Computed values

* monoclinic SnSr5Se6 [C2/m]: r2SCAN + spin-orbit coupling energy separation of the spin-split valence bands 0.00 meV, valence-band spin-splitting coefficient α 0.00 eV Å, conduction band spin-splitting energy 0.00 meV, spin-splitting coefficient α for conduction electrons 0.00 eV Å